formula	symmetry	theory	result
NaTlCdS2	C2/m	LDA	cell volume 480.9 Å³; number of atoms in the cell 20
B2 Ba1 Cd1 O6 Sr1	Cm	r²SCAN+D3(BJ)	unit cell volume (Z = 2) 283.5 Å³
K3 Pu2 Te6 Y1	C2/m	r²SCAN+rVV10	cell volume V (Z = 2) 865.0 Å³
Pd2 Sb1 Zr1	P63/mmc	r²SCAN	volume of the unit cell 149.5 Å³; number of formula units Z 2